Simulation summary

Compound  Space group  Case  Functional  Remark  Result  experiment
CuGa₂AsTe₂  #119  As vacancy  DD-RSH-CAM  -  (+/-) transition level above the valence band 0.22 eV; (+/-) transition level below the conduction band 0.95 eV; (-/3-) transition level above the valence band 1.15 eV; (-/3-) transition level below the conduction band 0.03 eV  -
ThCr2Si2-type LaCo₂Si₂  -  -  r²SCAN  -  average La vibrational frequency ω_av 115 cm-1; average Co vibrational frequency ω_av 207 cm-1; average Si vibrational frequency ω_av 306 cm-1  -
ordered Sc₀.₈In₀.₂N  #87  -  r²SCAN  -  lowest zone-centre optic mode frequency (negative when imaginary) 170.8 cm-1; direction-averaged lattice contribution to the thermal conductivity at 300 K 15.17 W/m-K; κ_ph(300 K) perpendicular to the c axis 14.68 W/m-K; κ_ph ∥ c at 300 K 16.14 W/m-K; average lattice thermal conductivity of the isotopically pure crystal at 300 K 15.18 W/m-K  -
beta-MoB  #63  -  r²SCAN  -  average Mo vibrational frequency ω_av 213 cm-1; average B vibrational frequency ω_av 566 cm-1  -
Na₆MnSe₄  #186  -  r²SCAN+rVV10  -  E_hull 0.0 meV/atom; cohesive energy of the solid 3.13 eV/atom; ρ_calc 3.15 g/cc  -
Cs₂CdCl₂Br₂  #139  -  HSE06  -  lowest zone-centre optic mode frequency (negative when imaginary) 37.76 cm-1  -
BaMnF₅  #19  -  r²SCAN+U  -  E_hull 0.0 meV/atom; ρ_calc 4.79 g/cc  -
Hg₃USe₂F₆  #12  -  r²SCAN+rVV10  -  electron effective mass parallel to the layers 2.4 mₑ; electron effective mass m_n* (density of states) 5.3 mₑ; effective density of states at the conduction band edge at 300 K 3e+20 cm⁻³; CB1–CB2 separation within the CBM spin channel 0.04 eV; effective hole mass 2.6 mₑ; in-plane hole effective mass 2.2 mₑ  -
MgPd₆Au₈  #148  -  r²SCAN  -  distance between nearest palladium atoms 2.67 Å; minimum Mg–Pd interatomic distance 2.73 Å; distance between nearest gold atoms 2.74 Å  -
MgBr2 on In2Se3-down  -  -  HSE06 with r²SCAN's spin-orbit shift  -  theoretical E_g(In₂Se₃-down) 1.50 eV; theoretical E_g(MgBr₂) 5.90 eV  -
C14H18CuMo4N10O13  P-1  -  r²SCAN+rVV10  -  magnetic polarization J 0.019 T  -
Sc₄SnC₂Sb  #187  -  r²SCAN  -  width of the hyperbolic region 0.32 eV; interband ε_2 averaged over 800–2500 nm 22  -
CaScAgAu  P4mm  -  r²SCAN  -  average QTAIM charge of Ca 1.35 e; average QTAIM charge of Sc 1.60 e; average QTAIM charge of Ag -1.29 e; average QTAIM charge of Au -1.66 e  -
AgInTeSe  #9  -  r²SCAN  -  binding energy E_b of the Frohlich hole polaron 7 meV; large-polaron binding energy for electrons 3 meV  -
baddeleyite TiO₂  -  -  HSE06  -  theoretical minimum direct band gap 3.781 eV  TiO2 (anatase, I41/amd): smallest direct gap 3.5 eV
Ni3RhPt12  P4/mmm  -  r²SCAN  -  ΔE_f -0.07 eV/atom  -
SrZn₂P₂  #139  -  SOGGA11  -  lowest zone-centre optic mode frequency (negative when imaginary) 69.04 cm-1  -
Rb₂MnSe₂  #72  -  r²SCAN+rVV10  -  root-mean-square displacement of rubidium atoms along a at 298 K 0.165 Å; r.m.s. amplitude of vibration of rubidium parallel to the b axis at 298 K 0.161 Å; √⟨u_c²⟩ of Rb at 298 K 0.150 Å; root-mean-square displacement of manganese atoms along a at 298 K 0.132 Å; r.m.s. amplitude of vibration of manganese parallel to the b axis at 298 K 0.136 Å; √⟨u_c²⟩ of Mn at 298 K 0.123 Å  -
ordered Cd₀.₅Hg₀.₅Se₀.₂₅Te₀.₇₅  #42  -  HSE06  -  unit-cell edge length a 9.141 Å; unit-cell edge length b 9.158 Å; c lattice constant 12.90 Å; ρ_calc 6.691 g/cc; average nearest-neighbour interatomic distance 2.744 Å  -
Pd₄Zn₃In  #166  -  r²SCAN  -  abs. cross section per particle volume (small sphere in water, 400–700 nm) 35 μm²/μm³; abs. cross section per particle volume (small sphere in water, 700–1350 nm) 2.7 μm²/μm³  -
MnPd₆Bi  #123  -  r²SCAN  -  volume scaling exponent of the magnetic moment 0.17; bulk modulus 151 GPa  -
YNbCo  #129  -  r²SCAN  the magnetic order is undecided  magnetization M 0.16 μ_B/atom  -
SrCd2Bi2  P-3m1  -  r²SCAN  -  lowest zone-centre optic mode frequency (negative when imaginary) 34.53 cm-1  -
hexagonal InGaO₃  -  O 1s core level  HSE06  -  BE relative to the VBM 526.71 eV  -
Zn2SnGeN4  Pmn21  at 300 K  r²SCAN  -  wavenumber below which modes carry 50% of the heat in a polycrystal with 100 nm grains 98 cm-1; wavenumber below which modes carry 90% of the heat in a polycrystal with 100 nm grains 204 cm-1  -
Ti₂MnCu  #123  -  r²SCAN  -  spectral reflectance R(λ) at 450 nm 57 %; spectral reflectance R(λ) at 550 nm 51 %; spectral reflectance R(λ) at 633 nm 51 %; spectral reflectance R(λ) at 650 nm 52 %  -
crystalline Cu₃Nb in contact with a-Al₂O₃, with 2 O/nm² at the interface  -  -  r²SCAN  a learned potential made the glass  vacuum work function of the separated metal slab 4.806 eV; rigid work of separation 2.965 J/m2  -
InSbSeS2  P21/m  -  HSE06  -  theoretical smallest direct gap 1.91 eV; theoretical band gap with SOC 1.71 eV; theoretical direct gap E_g,dir with spin-orbit coupling included 1.86 eV  -
Nb₂TiSiC₄  #156  -  PBEsol  without LO-TO splitting  highest Γ-point phonon frequency 703 cm-1  -
ordered In₀.₅Ga₀.₅As₀.₇₅Sb₀.₂₅  #156  -1% equibiaxial strain in (0001)  PBEsol  -  lowest zone-centre optic mode frequency (negative when imaginary) 26.60 cm-1  -
Pd₃Zn₃Al  #166  -  r²SCAN  -  minimum Pd–Al interatomic distance 2.59 Å; minimum Pd–Zn interatomic distance 2.59 Å  -
cubic Si(100) on TiO₂(112) (I4₁/amd)  -  -  r²SCAN+rVV10  -  work of interfacial separation 1.35 J/m2; shortest interatomic distance across the interface 1.67 Å; potential step due to the interface dipole -0.956 eV  -